Simulation summary

When Ge2 N2 O1 (Cmc2$_{1}$) is calculated with DFT-r2SCAN, the calculated E$_{g}$ (nonpolar reference) is 2.25 eV.
We ran DFT-r2SCAN on strontium niobium oxynitride (Ima2) and found that its calculated E$_{g}$ (nonpolar reference) is 0.48 eV.
When As1 Cu1 O2 (C2) is calculated with DFT-r2SCAN, the calculated E$_{g}$ (nonpolar reference) is 2.07 eV.
We ran DFT-r2SCAN on Ga1 Mg1 N1 O1 (Pca2$_{1}$) and found that its calculated E$_{g}$ (nonpolar reference) is 1.95 eV.